DFT results

At the r²SCAN level, Hf4SnGeN2 [P-6m2] shows a DOS at the Fermi level of 0.36 per eV per atom.

At the r²SCAN level, YAl6 [P4/nbm] (remark: metallic, and in good metals electrons carry most of the heat) shows a K/G of 2.25, a longitudinal wave speed cL of 6.25 km s⁻¹, a transverse wave speed cT of 3.30 km s⁻¹, an average elastic wave velocity vm of 3.69 km s⁻¹, a Debye temp. of 410 K and a theoretical minimum κL of 0.99 W/m-K.

According to r²SCAN, Sc5Pd2Bi [I4/mcm] has a reflectivity at 450 nm of 40 %, a reflectivity at 550 nm of 39 %, a reflectivity at 633 nm of 48 % and a reflectivity at 650 nm of 49 %.

According to r²SCAN, FeCo6Si3 [P21/m] has a K0 of 235 GPa.

At the r2SCAN+rVV10 level, the CsLa2CuSe4 (100) surface [Cmcm] (outermost layer CsLa2CuSe4, subsurface CsLa2CuSe4, from the bulk band edges) shows a surface ionization potential (IP) of 4.24 eV.

At the r2SCAN+U level, ordered lithium ferrite (LiFe5O8) (at 600 kelvin) shows a median mean free path of heat-carrying phonons of 55 nm, a median speed of heat-carrying phonons of 4.2 km s⁻¹ and a median lifetime of the phonons responsible for heat conduction of 13 ps.

According to optB88-vdW+U+SOC, SmNiRuGe2 [I-4m2] (at 4.5 GPa) has a net spin moment of 1.11 μ_B/atom.

According to r2SCAN+rVV10 with HSE06 band edges, the tin monosulfide/arsenene vdW heterojunction has a conduction band lineup (SnS measured from arsenene) of 0.542 eV.

At the r2SCAN+rVV10 level, SrCdCl4 [I41/a] shows an energy above hull (E_hull) of 22 meV per atom, a cohesive energy per atom of 3.58 eV atom⁻¹ and a D_calc of 3.55 g/cm³.

According to r²SCAN, La2MnZnAs2O2 [P-4m2] has a u_rms,∥c(As, 298 K) of 0.087 Å, a √⟨u_⊥c²⟩ of As at 298 K of 0.089 Å, a u_rms,∥c(O, 298 K) of 0.097 Å and a √⟨u_⊥c²⟩ of O at 298 K of 0.077 Å.

At the r²SCAN level, LuCmN2 [R-3m] shows a M_tot of 7 μB per formula unit, a μ0M of 1.40 T and a spin polarization at the Fermi level of 72 %.

According to GGA-PBEsol, NaLiBe2Sb2 [P-3m1] (+3.6% axial strain in the [11-20] direction) has a lowest ω_opt(Γ) (< 0 if imaginary) of 49.79 1/cm.